Simulation summary

TiV₃Mo₈ intermetallic in P4̄m2 was studied in GGA-PBEsol (remark: another spin order may be lower), where its magnetic moment equals 1.10 μB per formula unit.
Within r²SCAN+rVV10, the strontium indium nitride Sr₁₉In₉N₉ in C2/m (remark: the magnetic order is undecided) is found to have a magnetic moment of 0.25 μB per formula unit.
Within HSE, the gadolinium iridium silicide GdIrSi₃ in I4mm (remark: other calculations of this phase find no net moment) is found to have a magnetic moment of 6.96 μB per formula unit.
Within RPBE, the hafnium chromium nitride HfCrN₂ in P4/mmm (remark: another spin order may be lower) is found to have a magnetic moment of 2.99 μB per formula unit.
ζ-V₄C₃ was studied in r²SCAN, where its magnetic moment equals 0.00 μB per formula unit.
Within r²SCAN+D4, zirconium monotelluride (ZrTe) in P4/nmm is found to have a magnetic moment of 0.00 μB per formula unit.
Within r²SCAN+rVV10, the strontium phosphide SrP in P6̄2m is found to have a magnetic moment of 0.00 μB per formula unit.
Mn₃Os₁₃ intermetallic in Amm2 was studied in r²SCAN, where its magnetic moment equals 1.98 μB per formula unit.
the uranium cobalt carbide UCoC₂ in P4/nmm was studied in r²SCAN, where its magnetic moment equals 0.00 μB per formula unit.
the zirconium vanadium selenide Zr₂VSe₆ in C2/m was studied in r²SCAN+D3(BJ) (remark: another spin order may be lower), where its magnetic moment equals 1.15 μB per formula unit.
Within r²SCAN+U, Mn₂VO₃(PO₄) in Cm is found to have a magnetic moment of 10.00 μB per formula unit.
Within r²SCAN, Cr2Te3 in R-3 is found to have a magnetic moment of 6.07 μB per formula unit.
the manganese tin tantalum oxide MnSn₂TaO₈ in Immm was studied in r²SCAN (remark: another spin order may be lower), where its magnetic moment equals 4.00 μB per formula unit.
Within r²SCAN+rVV10, lead dihydroxide (Pb(OH)₂) in Cmc2₁ is found to have a magnetic moment of 0.00 μB per formula unit.
Fe₂Pt₃Ni₂ intermetallic in Cm was studied in rMS-RPBEl (remark: another spin order may be lower), where its magnetic moment equals 8.34 μB per formula unit.
K2NiF4-type potassium tetrafluorocobaltate(II) was studied in r²SCAN, where its magnetic moment equals 0.00 μB per formula unit.